According to r²SCAN+rVV10, Cs4 Pu1 S4 (space group I-42m, No. 121) has a total magnetic moment of 0.00 μB/formula unit.
At the SOGGA level, Co3 Fe2 Mn5 (space group P4/mmm, No. 123) (remark: another spin order may be lower) shows a total magnetic moment of 17.86 μB/formula unit.